| Formula | Symmetry | System | Method | Result |
|---|---|---|---|---|
| AgInGeTe4 | #82 | Sn atom occupying an In lattice site | r2SCAN+rVV10 with HSE06 band edges | trap level Et − Ev (+1/0) 0.84 eV; trap depth Ec − Et (+1/0) 0.51 eV; trap level Et − Ev (0/−1) 0.91 eV; trap depth Ec − Et (0/−1) 0.44 eV |
| CrB/3C-SiC (110) metal-semiconductor junction | - | - | r2SCAN | interface energy 2.78 J m-2 |